First-principles data

crystal	symmetry	functional	result
Al4Se5S	P1	DFT-r2SCAN	cell volume 246.7 Å³; number of formula units Z 1
Sc3Sb2S	P-3m1, #164	DFT-r2SCAN	cell volume 136.1 Å³; number of formula units Z 1
LaKGeSe4	P2_1, #4	DFT-PBE	cell volume (Z = 2) 441.4 Å³
NbTaTiC3	P3m1, #156	DFT-r2SCAN	cell volume (Z = 1) 65.13 Å³
CoZrF6	P-1	r2SCAN+U	cell volume (8 atoms) 119.6 Å³
Nb4HfC2N3	R3m, #160	DFT-r2SCAN	cell volume (hexagonal axes, Z = 3) 334.6 Å³; volume per atom 11.15 Å³
Te15O32F24	P1	DFT-HSE06	cell volume (71 atoms) 1056 Å³
BaCdAsF	P4/nmm	DFT-PBEsol	cell volume 181.9 Å³; number of atoms in the cell 8; volume per atom 22.73 Å³
Pd3TeSe5	P3m1	r2SCAN+rVV10	cell volume 185.4 Å³; number of formula units Z 1; volume per atom 20.60 Å³
In2Au5Sb2	P-3m1, #164	DFT-PBEsol	cell volume (Z = 1) 197.5 Å³
B20 CoGe	P213	DFT (LDA)	cell volume (Z = 4) 93.85 Å³; volume per atom 11.73 Å³
NbWSeS3	Pm	optB86b-vdW	cell volume 115.3 Å³; number of formula units Z 1; volume per atom 19.22 Å³
W3Zr2Si	P6_3/mmc, #194	DFT-r2SCAN	cell volume 211.9 Å³; number of formula units Z 2
Ru3NbO8	Cmmm, #65	MACE-MPA-0 (machine-learned potential)	cell volume (24 atoms) 270.0 Å³
AgPt2B	P-3m1, #164	DFT-r2SCAN	cell volume 57.87 Å³; number of formula units Z 1
AlAgCuTa	F-43m, #216	DFT-PBEsol	cell volume 243.6 Å³; number of formula units Z 4; volume per atom 15.22 Å³
SrAs	C2/m, #12	DFT-PBEsol	cell volume (Z = 8) 517.3 Å³
Pt2Hf3Mg	Pmc2_1, #26	DFT-r2SCAN	cell volume 239.6 Å³; number of atoms in the cell 12
PaSr2P3	C2/m, #12	r2SCAN+rVV10	cell volume 1912 Å³; number of formula units Z 12; volume per atom 26.55 Å³
HfO2	Pca2_1, #29	AM05	cell volume 130.6 Å³; number of formula units Z 4
PtSrSbO6	P312, #149	DFT-r2SCAN	cell volume (Z = 1) 129.4 Å³
TiCd31O16Te16	C2, #5	DFT-r2SCAN	cell volume (128 atoms) 3044 Å³
SnUS3	Pnma, #62	r2SCAN+rVV10	cell volume (20 atoms) 544.8 Å³
Sc4NS3	Cmmm, #65	optB88-vdW	cell volume (Z = 2) 258.5 Å³
CsCl-type AuCs	Pm-3m, #221	DFT-PBE	cell volume 83.40 Å³; number of formula units Z 1
Fe2MnNi	Fm-3m	rVV10	cell volume (16 atoms) 185.5 Å³
PdScSi	P6_3/mmc, #194	DFT-r2SCAN	cell volume 98.84 Å³; number of formula units Z 2
BiTi6Sb	R-3, #148	DFT-PBE	cell volume (hexagonal axes) 439.0 Å³; number of atoms in the cell 24; volume per atom 18.29 Å³
AlInCu2Pt2Ti2	P-4m2, #115	vdW-DF2	cell volume (8 atoms) 132.3 Å³
ScGaN2	P4/mmm	DFT-PBEsol	cell volume 41.90 Å³; number of formula units Z 1; volume per atom 10.48 Å³
Cr2MnSb3	P-3m1	DFT-PBEsol	cell volume (12 atoms) 229.0 Å³; volume per atom 19.09 Å³
CrSrN2	I-42d, #122	DFT-r2SCAN	cell volume (Z = 4) 228.5 Å³